First-principles data

- SrCa$_{3}$SiGeO$_{8}$ [C2]: BLYP+D3(BJ) volume of the unit cell 395.8 Å³, number of formula units Z 2
- FeCo3Ni3 [I4mm]: HSE06 volume of the unit cell 159.9 Å³, number of atoms in the cell 14, volume per atom 11.42 Å³
- Rb2InSn3O8 [R-3m]: r²SCAN volume of the unit cell (hexagonal axes) 746.8 Å³, number of formula units Z 3, volume per atom 17.78 Å³
- Mg$_{5}$In [Cm]: r²SCAN volume of the unit cell (Z = 6) 833.4 Å³
- SnGe$_{2}$SeTe$_{2}$ [P3m1]: PET-OMAD-S (machine-learned potential) volume of the unit cell 157.4 Å³, number of formula units Z 1
- MoGeO4 [I41md]: r²SCAN volume of the unit cell (Z = 4) 249.4 Å³, volume per atom 10.39 Å³
- MgPbZnS$_{3}$ [P3m1]: PET-MAD-S 1.6 (machine-learned potential) volume of the unit cell 119.6 Å³, number of formula units Z 1
- Lu$_{2}$HgSiO$_{6}$ [P2$_{1}$/c]: r2SCAN+rVV10 volume of the unit cell 512.0 Å³, number of formula units Z 4
- ilmenite NiTiO$_{3}$ [R$\bar{3}$]: HSE06 volume of the unit cell (hexagonal axes, 30 atoms) 301.8 Å³
- RbCaPuBr$_{6}$ [P$\bar{3}$1c]: r2SCAN+rVV10 volume of the unit cell 686.0 Å³, number of atoms in the cell 18, volume per atom 38.11 Å³
- InGaS$_{2}$Se [Cm]: HSE06 volume of the unit cell 256.0 Å³, number of atoms in the cell 10
- Hg2Cd3SeS4 [I-4m2]: r²SCAN volume of the unit cell 526.0 Å³, number of formula units Z 2
- ReNiP [F$\bar{4}$3m]: MACE-MPA-0 (machine-learned potential) volume of the unit cell (Z = 4) 162.9 Å³
- ferroelastic Pb$_{3}$(PO$_{4}$)$_{2}$: r2SCAN+rVV10 volume of the unit cell (Z = 4) 712.9 Å³, volume per atom 13.71 Å³
- Cs3KGaI5 [P1]: PBEsol volume of the unit cell 490.6 Å³, number of formula units Z 1, volume per atom 49.06 Å³
- Ba$_{5}$In$_{3}$HfTa$_{3}$O$_{18}$ [P2/m]: r²SCAN volume of the unit cell 853.2 Å³, number of formula units Z 2
- Rb$_{2}$CO$_{3}$ [P2$_{1}$/c]: r²SCAN volume of the unit cell (24 atoms) 433.2 Å³, volume per atom 18.05 Å³
- Na$_{4}$CoH$_{6}$ [Im$\bar{3}$m]: r²SCAN volume of the unit cell (Z = 2) 290.4 Å³
- HfZrN2S [Cm]: r²SCAN volume of the unit cell (Z = 6) 424.0 Å³, volume per atom 14.13 Å³
- InSc2AlN4 [I-4m2]: rSCAN volume of the unit cell (16 atoms) 176.8 Å³
- TiMoSSe$_{3}$ [P3m1]: PBE+D3(BJ) volume of the unit cell (Z = 2) 236.0 Å³
- CaSc$_{2}$In$_{3}$ [P4/mmm]: r²SCAN volume of the unit cell 145.1 Å³, number of formula units Z 1
- SrCaSn [P-62m]: PET-MAD-S 1.6 (machine-learned potential) volume of the unit cell (9 atoms) 315.8 Å³
- Zr$_{2}$Nb$_{3}$Si$_{2}$N$_{3}$ [Cm]: MACE-MPA-0 (machine-learned potential) volume of the unit cell (20 atoms) 274.2 Å³
- zinc blende ZnS [F$\bar{4}$3m]: WC volume of the unit cell (8 atoms) 153.6 Å³
- Mg$_{2}$RhAu [Fm$\bar{3}$m]: r²SCAN volume of the unit cell 252.9 Å³, number of formula units Z 4
- Be$_{2}$CdZnTe$_{4}$ [P3m1]: HISS+SOC volume of the unit cell 214.3 Å³, number of atoms in the cell 8
- SrCa$_{2}$Al [P4mm]: HSE06 volume of the unit cell (Z = 1) 148.1 Å³
- FeNi$_{2}$ [Immm]: r²SCAN volume of the unit cell (Z = 2) 65.70 Å³
- MgSn3 [I4/mmm]: MACE-MPA-0 (machine-learned potential) volume of the unit cell 207.6 Å³, number of atoms in the cell 8, volume per atom 25.95 Å³
- CoV$_{2}$RuO$_{6}$ [R3]: MACE-MPA-0 (machine-learned potential) volume of the unit cell (hexagonal axes, Z = 3) 317.0 Å³
- ScAgIn$_{2}$ [Fm$\bar{3}$m]: MS0 volume of the unit cell 334.4 Å³, number of formula units Z 4, volume per atom 20.90 Å³